Calculated properties

Al₂InN₃ (No. 8) was studied in DFT-PBE, where its cell volume (24 atoms) equals 295.7 Å³.